Calculated properties

| Compound | Space group | Method | Result |
|---|---|---|---|
| Ba2 Cu6 La2 O13 Sr2 | Fmm2 | r²SCAN | cell volume 1419 Å³; number of atoms in the cell 100 |
| RbKCoH5 | Pmmm | r²SCAN | conventional cell volume (Z = 1) 120.5 Å³ |